Simulation summary

At the LDA level, ZnMgSi2Sb4 (I-4) shows a conventional cell volume of 445.4 Å³ and a number of formula units Z of 2.